First-principles data

According to r²SCAN, Y2Ag7 (Cmcm) has a nearest neighbours (Ag–Ag) of 2.71 Å and a nearest neighbours (Y–Ag) of 3.13 Å.
At the r2SCAN+U level, Cr2MoO6 (P42/mnm) shows a nearest neighbours (Mo–O) of 1.90 Å and a nearest neighbours (Cr–O) of 1.95 Å.
According to r2SCAN+U, Ca2ZnMnO5 (Cmc2_1) has a nearest neighbours (Mn–O) of 1.86 Å, a nearest neighbours (Zn–O) of 1.87 Å and a nearest neighbours (Ca–O) of 2.28 Å.
According to r2SCAN+rVV10, Pb3As2Te6 (R-3m) has a nearest neighbours (As–Te) of 2.88 Å and a nearest neighbours (Pb–Te) of 3.20 Å.
At the r²SCAN level, Ca2Au6Sn (P-3m1) shows a nearest neighbours (Au–Sn) of 2.74 Å and a nearest neighbours (Ca–Au) of 3.17 Å.
According to r²SCAN, La2RhSi2 (C2/m) has a nearest neighbours (Si–Si) of 2.39 Å, a nearest neighbours (Rh–Si) of 2.47 Å, a nearest neighbours (La–Rh) of 3.00 Å and a nearest neighbours (La–Si) of 3.06 Å.
According to r2SCAN+U+rVV10, Tl2InCrCl6 (R-3) has a nearest neighbours (Cr–Cl) of 2.36 Å, a nearest neighbours (In–Cl) of 3.00 Å and a nearest neighbours (Tl–Cl) of 3.22 Å.
At the r²SCAN level, NaCaAlF6·H2O (C2/c) shows a nearest neighbours (O–H) of 0.97 Å, a nearest neighbours (H–F) of 1.73 Å, a nearest neighbours (Al–F) of 1.79 Å, a nearest neighbours (Ca–F) of 2.30 Å and a nearest neighbours (Na–F) of 2.32 Å.
At the r²SCAN level, Sc2V4Zn3N3 (C2/c) shows a nearest neighbours (V–N) of 1.96 Å, a nearest neighbours (Sc–N) of 2.20 Å and a nearest neighbours (Zn–Zn) of 2.60 Å.
According to r²SCAN, TiPd6Te (P4/mmm) has a nearest neighbours (Pd–Pd) of 2.72 Å, a nearest neighbours (Ti–Pd) of 2.72 Å and a nearest neighbours (Pd–Te) of 2.80 Å.
At the r²SCAN level, Sr2AlTaO6 (P4/mmm) shows a nearest neighbours (Al–O) of 1.95 Å, a nearest neighbours (Ta–O) of 1.96 Å and a nearest neighbours (Sr–O) of 2.59 Å.
According to r2SCAN+rVV10, BaMnS2 (Cmcm) has a nearest neighbours (Mn–S) of 2.35 Å and a nearest neighbours (Ba–S) of 3.19 Å.